r2SCAN predicts that a dilute Si solute in HfTa2C2 (Immm) has a ΔH_sol(Si on C site) of 2.26 eV, a heat of solution of silicon on the carbon sublattice at the solubility limit of 3.62 eV and a Si_C defect relaxation volume ΔV_rel of 12.0 Å3.